SnSi2GeO8 (P1) was studied in rigid-ion Morse (force field), where its cell volume V equals 198.7 Å³ and its number of formula units Z equals 1.

In3NSb2 (P3m1) was studied in r2SCAN+D3(BJ)+SOC, where its cell volume V (Z = 2) equals 330.8 Å³.

Pr2BiO2 (I4/mmm) was studied in r2SCAN meta-GGA, where its cell volume V (10 atoms) equals 230.7 Å³.

Within PET-OMAD-S (machine-learned potential), HfNb2WC4 (R3m) is found to have a cell volume V (hexagonal axes, Z = 3) of 265.8 Å³.

Within r2SCAN meta-GGA, TaCo3 (R-3m) is found to have a cell volume V (hexagonal axes, 36 atoms) of 426.2 Å³.

Within r2SCAN+rVV10, beta-PbO (Pbcm) is found to have a cell volume V of 153.7 Å³ and a number of formula units Z of 4.

Within MACE-MPA-0 (machine-learned potential), SrBi2Sc2O7 (R32) is found to have a cell volume V (hexagonal axes, Z = 3) of 707.1 Å³ and a volume per atom of 19.64 Å³.

Within revPBE+D3, La4FeSb2S10 (Pbcm) is found to have a cell volume V of 1448 Å³, a number of atoms in the cell of 68 and a volume per atom of 21.30 Å³.

Within r2SCAN+U, Sr2Cu(OH)6 (P21/c) is found to have a cell volume V of 284.4 Å³ and a number of atoms in the cell of 30.

AgCd2AlSe4 (Cm) was studied in r2SCAN meta-GGA, where its cell volume V equals 428.6 Å³ and its number of atoms in the cell equals 16.

Within MACE-MPA-0+D3(BJ) (machine-learned potential), Lu5ScIrO12 (P1) is found to have a cell volume V of 236.0 Å³, a number of formula units Z of 1 and a volume per atom of 12.42 Å³.

Within r2SCAN meta-GGA, Dy2O2S (P-3m1) is found to have a cell volume V (5 atoms) of 81.70 Å³.

Within r2SCAN+rVV10, Co3NiF4Br4 (Cm) is found to have a cell volume V (24 atoms) of 442.2 Å³ and a volume per atom of 18.42 Å³.

Within r2SCAN meta-GGA, FeGa4 (I-43d) is found to have a cell volume V of 1072 Å³ and a number of formula units Z of 12.

Within r2SCAN+rVV10, NF3 (Fd-3) is found to have a cell volume V of 2063 Å³ and a number of formula units Z of 32.

Zr2WGe2 (P4/mbm) was studied in HSE12s, where its cell volume V equals 175.7 Å³, its number of atoms in the cell equals 10 and its volume per atom equals 17.57 Å³.

Sr2TeO5 (C2/c) was studied in r2SCAN meta-GGA, where its cell volume V equals 961.3 Å³ and its number of formula units Z equals 8.

SrMn3O4 (C2/m) was studied in r2SCAN+U, where its cell volume V (32 atoms) equals 395.5 Å³.

Within rigid-ion Morse (force field), CaZnZr2O6 (P4/mmm) is found to have a cell volume V (10 atoms) of 140.3 Å³.

Within rMS-RPBEl, Mo4W5 (P-3m1) is found to have a cell volume V of 141.4 Å³ and a number of atoms in the cell of 9.

In3Al2N5 (R3m) was studied in r2SCAN meta-GGA, where its cell volume V (hexagonal axes, 30 atoms) equals 404.3 Å³.

Within PET-OMat-S+D3(BJ) (machine-learned potential), In6Ga6S6TeSe5 (P31m) is found to have a cell volume V of 618.7 Å³ and a number of atoms in the cell of 24.

Within DFT (PBE), Y3Ni2Si3 (Cmcm) is found to have a cell volume V (Z = 4) of 584.0 Å³.

Within r2SCAN meta-GGA, Sr2Si5N8 (Cc) is found to have a cell volume V (60 atoms) of 748.2 Å³ and a volume per atom of 12.47 Å³.

Within DFT-LDA, KNaLiLaI6 (R3) is found to have a cell volume V (hexagonal axes, 30 atoms) of 1120 Å³.

Within r2SCAN+rVV10, AsTe2 (P-3m1) is found to have a cell volume V of 521.6 Å³, a number of formula units Z of 6 and a volume per atom of 28.98 Å³.

Within MEAM (force field), L11 PtCu is found to have a cell volume V (hexagonal axes) of 82.91 Å³, a number of formula units Z of 3 and a volume per atom of 13.82 Å³.

LuSi (Cmcm) was studied in MACE-MPA-0 (a learned potential that was trained on PBE), at its own relaxed structure and not DFT's, where its cell volume V equals 164.2 Å³ and its number of atoms in the cell equals 8.

PdPb2 (I4/mcm) was studied in PET-MAD-S 1.6 (machine-learned potential), where its cell volume V equals 282.7 Å³, its number of atoms in the cell equals 12 and its volume per atom equals 23.56 Å³.

Within r2SCAN meta-GGA, Ca2OsO6 (P-3) is found to have a cell volume V of 105.1 Å³ and a number of atoms in the cell of 9.

Within r2SCAN meta-GGA, TiTa2B2 (P4/mbm) is found to have a cell volume V of 121.5 Å³ and a number of atoms in the cell of 10.

AgInTe2 (P3m1) was studied in DFT-LDA, where its cell volume V (4 atoms) equals 130.9 Å³.